DFT results

| compound | symmetry | functional | remark | result |
|---|---|---|---|---|
| MgFe4As2 | P42/mnm | r²SCAN | - | net moment 11.03 μB/formula unit |
| o-silicon monophosphide | - | r2SCAN+rVV10 | - | total magnetic moment 0.00 μB per formula unit |
| Cs3CuHg2F9 | C2/m | r2SCAN+U | - | total spin moment 0.00 μB per formula unit |
| BaGeP2 | P4_12_12 | r²SCAN | - | net moment 0.00 μB/formula unit |
| K2MnZnF6 | P4/mmm | r²SCAN | - | magnetic moment 0.00 μB per formula unit |
| KLiZnSe2 | I-4m2 | r²SCAN | - | magnetic moment per formula unit 0.00 μB |
| Li3NpBr8 | C2/m | r2SCAN+rVV10 | - | total magnetic moment per formula unit 0.00 μB |
| Co2Te2ClBr | Pmm2 | rVV10 | - | magnetic moment per formula unit 0.15 μB |
| PbF4 | P4/nbm | r2SCAN+rVV10 | - | total spin moment 0.00 μB per formula unit |
| uranium diantimonide | P4/nmm | PBEsol+SOC | not the ground state | net magnetisation per formula unit 1.36 μ_B |
| Mg2Mo3O8 | P63mc | HSE06 | - | magnetic moment per formula unit 0.00 μB |
| Ni2TiAl | Fm-3m | r²SCAN | - | total magnetic moment per formula unit 0.00 μB |
| V3Re4Si | Im-3m | r²SCAN | - | total spin moment per formula unit 0.00 μB |
| Tb2RuIn | Fm-3m | r²SCAN | 4f moments left out | magnetic moment 0.00 μB/formula unit |
| Ba4PdSI2 | P2/m | r2SCAN+rVV10 | - | net magnetic moment 1.50 μB per formula unit |
| Ag2MnGeTe4 | Pmn2_1 | r2SCAN+rVV10 | - | magnetic moment per formula unit 0.00 μB |